{"formula": "tetragonal indium protactinium fluoride (InPaF6)", "sg": "P42/m", "xc": "r²SCAN", "cell volume (16 atoms) [Å³]": 281.6}
{"formula": "monoclinic indium aluminum phosphide (In3Al2P5)", "sg": "C2/m", "xc": "PET-OMat-S (machine-learned potential)", "unit cell volume [Å³]": 382.9, "number of formula units Z": 2}
{"formula": "Cu6SeS5", "sg": "Cm", "xc": "PBEsol", "volume of the unit cell [Å³]": 400.6, "number of atoms in the cell": 24}
{"formula": "Ca6Ni2Bi", "sg": "Immm", "xc": "r²SCAN", "volume of the unit cell (36 atoms) [Å³]": 1034}
{"formula": "tetragonal Ba4H4At3I", "sg": "I4mm", "xc": "PET-MAD-S 1.6 (machine-learned potential)", "cell volume V [Å³]": 747.9, "number of formula units Z": 2}
{"formula": "Pu2RuCd", "sg": "P4/mmm", "xc": "PBE", "cell volume (8 atoms) [Å³]": 181.6}
{"formula": "tetragonal intermetallic Rh5Pt", "sg": "P4/mmm", "xc": "MS-PBEl", "unit-cell volume (6 atoms) [Å³]": 83.14}
{"formula": "orthorhombic CoSiPt4", "sg": "Cmmm", "xc": "TM", "unit cell volume (12 atoms) [Å³]": 165.6}
{"formula": "rhombohedral intermetallic Ba2Zn15In2", "sg": "R-3m", "xc": "r²SCAN", "unit cell volume (hexagonal axes) [Å³]": 1046, "number of atoms in the cell": 57}
{"formula": "LiClF2", "sg": "P63/mmc", "xc": "LDA", "unit cell volume (8 atoms) [Å³]": 98.93, "volume per atom [Å³]": 12.37}
{"formula": "rhombohedral intermetallic Ni3PtGa3Al", "sg": "R3", "xc": "r²SCAN", "unit cell volume (hexagonal axes, Z = 3) [Å³]": 310.1}
{"formula": "CaAlSiN3", "sg": "Cc", "xc": "B3LYP", "cell volume V [Å³]": 283.9, "number of formula units Z": 4}
{"formula": "trigonal intermetallic TiIrAl3", "sg": "P3m1", "xc": "r2SCAN+rVV10+SOC", "unit cell volume [Å³]": 83.80, "number of atoms in the cell": 5}
{"formula": "kyanite (Al2SiO5)", "sg": "P-1", "xc": "PET-MAD-S 1.6+D3(BJ) (machine-learned potential)", "unit cell volume (Z = 4) [Å³]": 291.2}
{"formula": "ZrSiN2O", "sg": "Cc", "xc": "r²SCAN", "volume of the conventional unit cell (Z = 4) [Å³]": 307.4}
{"formula": "tetragonal intermetallic Rh4AuSn3", "sg": "P4/mmm", "xc": "PBEsol", "unit cell volume [Å³]": 129.7, "number of atoms in the cell": 8}
{"formula": "orthorhombic intermetallic Ta4Nb4MnFe", "sg": "Cmmm", "xc": "PBEsol", "cell volume (Z = 2) [Å³]": 320.2}
{"formula": "A15 Cr3Pt", "sg": "Pm-3n", "xc": "r²SCAN", "volume of the unit cell [Å³]": 99.26, "number of formula units Z": 2}
{"formula": "hexagonal intermetallic Gd3RhIr2Sn3", "sg": "P-62m", "xc": "r²SCAN", "conventional cell volume (Z = 1) [Å³]": 192.0}
{"formula": "monoclinic scandium gallium aluminum nitride (ScGa2AlN4)", "sg": "Pm", "xc": "r²SCAN", "volume of the conventional unit cell (8 atoms) [Å³]": 95.25}
{"formula": "monoclinic Ge2SnSe2Te2", "sg": "C2/m", "xc": "rev-vdW-DF2", "unit cell volume [Å³]": 381.0, "number of formula units Z": 2}
{"formula": "orthorhombic cadmium zinc sulfide (CdZn3S4)", "sg": "Pmm2", "xc": "r²SCAN", "unit cell volume [Å³]": 167.1, "number of atoms in the cell": 8}
{"formula": "orthorhombic intermetallic ZrVW", "sg": "Imma", "xc": "r²SCAN", "unit cell volume (Z = 4) [Å³]": 209.8}
{"formula": "tetragonal Cd2TeS", "sg": "P-4m2", "xc": "AM05", "unit cell volume [Å³]": 116.7, "number of formula units Z": 1}